Computed values

| crystal | space group | case | theory | lowest optical phonon at the zone centre (negative if imaginary) [cm⁻¹] |
|---|---|---|---|---|
| PtPdNi4 | F-43m | on the lattice of MnPdNi4 | r²SCAN | 13.34 |